{"compound": "Mg2In2S5", "space_group": "P-3m1", "system": "temperature: 300, mass of: In, mass: 69.7", "method": "Boltzmann equation in r2SCAN+rVV10, with In's mass set to 69.7", "r2SCAN Boltzmann-transport lattice thermal conductivity κ_lat at room temperature, averaged over x, y and z, with the mass of one element artificially changed [W m-1 K-1]": 6.16, "phonon thermal conductivity κph in the highest-κ direction at room temperature, from the Boltzmann equation with r2SCAN and a modified mass for one element [W m-1 K-1]": 8.52, "lattice thermal conductivity along the least conductive direction at room temperature (BTE, r2SCAN, one element's atomic mass modified) [W m-1 K-1]": 1.45, "lattice thermal conductivity anisotropy κ_max/κ_min at room temperature with one element's mass changed (BTE, r2SCAN)": 5.87, "isotopically pure average lattice thermal conductivity at room temperature (r2SCAN, BTE, one element's mass changed) [W m-1 K-1]": 6.21, "mean fractional linewidth ⟨Γ/ω⟩ at room temperature from the phonon BTE (r2SCAN, one element assigned a different mass) [%]": 2.42}
{"compound": "half-Heusler TiPtSn", "system": "temperature: 300, mass of: Pt, mass: 106.4", "method": "Boltzmann equation in r2SCAN, with Pt's mass set to 106.4", "r2SCAN Boltzmann-transport lattice thermal conductivity κ_lat at room temperature, averaged over x, y and z, with the mass of one element artificially changed [W m-1 K-1]": 17.89, "phonon thermal conductivity κph in the highest-κ direction at room temperature, from the Boltzmann equation with r2SCAN and a modified mass for one element [W m-1 K-1]": 17.89, "lattice thermal conductivity along the least conductive direction at room temperature (BTE, r2SCAN, one element's atomic mass modified) [W m-1 K-1]": 17.89, "lattice thermal conductivity anisotropy κ_max/κ_min at room temperature with one element's mass changed (BTE, r2SCAN)": 1.00, "isotopically pure average lattice thermal conductivity at room temperature (r2SCAN, BTE, one element's mass changed) [W m-1 K-1]": 18.40, "mean fractional linewidth ⟨Γ/ω⟩ at room temperature from the phonon BTE (r2SCAN, one element assigned a different mass) [%]": 0.56}
{"compound": "FeSi-type OsSi", "space_group": "P213", "system": "temperature: 300, mass of: Si, mass: 72.6", "method": "Boltzmann equation in r2SCAN, with Si's mass set to 72.6", "r2SCAN Boltzmann-transport lattice thermal conductivity κ_lat at room temperature, averaged over x, y and z, with the mass of one element artificially changed [W m-1 K-1]": 11.91, "phonon thermal conductivity κph in the highest-κ direction at room temperature, from the Boltzmann equation with r2SCAN and a modified mass for one element [W m-1 K-1]": 11.91, "lattice thermal conductivity along the least conductive direction at room temperature (BTE, r2SCAN, one element's atomic mass modified) [W m-1 K-1]": 11.91, "lattice thermal conductivity anisotropy κ_max/κ_min at room temperature with one element's mass changed (BTE, r2SCAN)": 1.00, "isotopically pure average lattice thermal conductivity at room temperature (r2SCAN, BTE, one element's mass changed) [W m-1 K-1]": 12.06, "mean fractional linewidth ⟨Γ/ω⟩ at room temperature from the phonon BTE (r2SCAN, one element assigned a different mass) [%]": 0.55}
{"compound": "CaMg3SiN4", "space_group": "I4_1/a, #88", "system": "temperature: 300, mass of: Ca, mass: 87.6", "method": "Boltzmann equation in r2SCAN, with Ca's mass set to 87.6", "r2SCAN Boltzmann-transport lattice thermal conductivity κ_lat at room temperature, averaged over x, y and z, with the mass of one element artificially changed [W m-1 K-1]": 3.67, "phonon thermal conductivity κph in the highest-κ direction at room temperature, from the Boltzmann equation with r2SCAN and a modified mass for one element [W m-1 K-1]": 3.70, "lattice thermal conductivity along the least conductive direction at room temperature (BTE, r2SCAN, one element's atomic mass modified) [W m-1 K-1]": 3.60, "lattice thermal conductivity anisotropy κ_max/κ_min at room temperature with one element's mass changed (BTE, r2SCAN)": 1.03, "isotopically pure average lattice thermal conductivity at room temperature (r2SCAN, BTE, one element's mass changed) [W m-1 K-1]": 3.71, "mean fractional linewidth ⟨Γ/ω⟩ at room temperature from the phonon BTE (r2SCAN, one element assigned a different mass) [%]": 1.54}